Calculated properties

Calculations on KN3 (R-3m) with DFT-HSE06 yield a unit cell volume (hexagonal axes, 12 atoms) of 250.7 Å³. Calculations on GePt₄Si₃ (No. 6) with PET-OMat-S (machine-learned potential) yield a cell volume of 125.6 Å³, a number of atoms in the cell of 8 and a volume per atom of 15.69 Å³. With r2SCAN+rVV10, we obtain for Al₈Cr₇Se₂₀ (No. 12) a unit-cell volume of 3164 Å³ and a number of formula units Z of 4. Calculations on N₉Ti₈ (No. 12) with DFT-r2SCAN yield a conventional cell volume (Z = 2) of 333.9 Å³ and a volume per atom of 9.820 Å³. Calculations on AsLaPd (No. 109) with DFT-HSE06 yield a cell volume (12 atoms) of 271.4 Å³. With r2SCAN+rVV10, we obtain for AgCs₂S₄V (No. 70) a unit cell volume (64 atoms) of 1941 Å³. Calculations on CdCu₁₅Ga₄ (No. 123) with DFT-PBEsol yield a unit cell volume of 245.4 Å³ and a number of atoms in the cell of 20. With DFT-r2SCAN, we obtain for Mg₃Rh (No. 2) a volume of the unit cell (Z = 3) of 215.2 Å³. With DFT-r2SCAN, we obtain for Bi2ZrO5 (Cmc21) a cell volume (Z = 4) of 533.7 Å³. Calculations on KIO3 (P1) with PBE+D3 yield a cell volume V of 367.5 Å³ and a number of atoms in the cell of 20. Calculations on Cu2MnSnS4 (Fmm2) with DFT (LDA) yield a unit-cell volume of 612.6 Å³, a number of formula units Z of 4 and a volume per atom of 19.14 Å³. With DFT-r2SCAN, we obtain for Ti2MoReRh2C3 (P63mc) a cell volume of 208.6 Å³ and a number of formula units Z of 2. Calculations on CrSi2-type Ge₂Ta with RPBE yield a volume of the unit cell of 151.0 Å³ and a number of formula units Z of 3. Calculations on C₉FSi₉ (No. 156) with r2SCAN+rVV10 yield a volume of the unit cell of 397.9 Å³, a number of atoms in the cell of 38 and a volume per atom of 10.47 Å³. Calculations on Cd₂STe (No. 160) with r2SCAN+rVV10 yield a volume of the conventional unit cell (hexagonal axes) of 355.2 Å³ and a number of formula units Z of 3. Calculations on NbNi7 (Fm-3m) with DFT-PBEsol yield a cell volume (32 atoms) of 357.9 Å³ and a volume per atom of 11.19 Å³.